DFT results

[r2SCAN] IrRhIn4 in P4/mmm: formation energy per atom = -0.34 eV per atom
[r2SCAN+U+rVV10 shifted to the HSE06 gap] Ge2MoF8 in P-1, no. 2: refractive index for 589 nm light polarised at an angle of 35° to the a-axis = 1.73, n(589 nm) at 35° from the b axis = 1.79, refractive index at 589 nm at 14° to the c axis = 1.85
[r2SCAN] Ru3VTi4 in Pmmm, no. 47: Ti-3d N(EF) per eV per Ti atom = 0.50, V-3d N(EF) per eV per V atom = 0.66, Ru-4d N(EF) per eV per Ru atom = 0.14
[r2SCAN+U] GeV2O6 in P-1, no. 2, at a temperature of 600 K: κ_lat = 6.6 W/m-K, phonon thermal conductivity of the isotopically pure crystal = 6.6 W/m-K, phonon thermal conductivity κph in grains of size 100 nm = 5.3 W/m-K, lattice thermal diffusivity (D_lat) = 1.8 mm²/s, CV = 3.64 MJ/(m³ K), specific-heat-weighted anharmonic phonon linewidth in percent of frequency = 4.4
[r2SCAN] InAu3Mg in Cm, no. 8: rigidity modulus = 25.1 GPa, elastic modulus = 69.4 GPa, Poisson's coefficient ν = 0.38, density ρ = 13.2 g/cm³, inverse volume compressibility = 93.8 GPa, AU = 1.9
[r2SCAN] Ni3CuO6 in P1, no. 1: density ρ = 5.45 g/cm³, formation energy with respect to competing phases = 22 meV atom⁻¹, E_coh = 4.44 eV per atom
[derived from HSE06, and from the study of self-trapping (r2SCAN, with the carrier's self-interaction removed), with any spin-orbit correction] BaTe2O6 in Cmcm, no. 63: calculated bandgap with any SOC correction, minus the depth of the electron polaron level = 1.58 eV
[r2SCAN] Mo3ZrRb2O12 in C2/c, no. 15: number of electrons in occupied 4p states per Rb atom = 6.0, Rb 4p-band center vs. VBM (occupied states) = -7.94 eV, number of electrons in occupied 4d states per Zr atom = 1.7, Zr 4d-band center vs. VBM (occupied states) = -3.03 eV, number of electrons in occupied 4d states per Mo atom = 3.4, Mo 4d-band center vs. VBM (occupied states) = -3.40 eV
[rVV10] Ti4SnGeAs2Te4 in I-42m, at 4.5 GPa: volume = 20.4 Å³ per atom
[r2SCAN] GaIn3N4 in Cm, no. 8, neutral Ga vacancy (V_Ga), Ga-rich chemical potentials: unrelaxed E_form = 9.12 eV
[SevenNet-0 (machine-learned potential)] Na2TeO4 in I4/mmm, no. 139: G_VRH = 40.95 GPa, Young's modulus (Voigt–Reuss–Hill average) = 105.1 GPa, elastic stiffness constant C11 = 203.0 GPa, elastic stiffness constant C12 = 19.94 GPa, elastic stiffness constant C13 = 41.88 GPa, elastic stiffness constant C33 = 123.7 GPa
[MACE-MPA-0 (machine-learned potential)] Ni3Pd2 in R-3m, no. 166: G_VRH = 68.77 GPa, Young's modulus (Voigt–Reuss–Hill average) = 183.3 GPa, elastic stiffness constant C11 = 300.1 GPa, elastic stiffness constant C12 = 138.3 GPa, elastic stiffness constant C13 = 116.3 GPa, elastic stiffness constant C33 = 305.7 GPa
[r2SCAN] IrCaSr2 in Pnma, no. 62: reflectance at 450 nm = 46 %, reflectance at 550 nm = 48 %, reflectance at 633 nm = 49 %, reflectance at 650 nm = 48 %
[r2SCAN+rVV10] C2H5ClN6PbS in P21/c, no. 14: layer thickness d (between outermost atomic centres) = 8.33 Å, bulk interlayer spacing = 9.08 Å, minimum interlayer atom–atom distance = 2.25 Å
[r2SCAN] Cr5Os in P4/mmm: formation energy per atom = 0.09 eV per atom
[r2SCAN+rVV10] Na8PaO6 in R-3: formation energy per atom = -2.00 eV per atom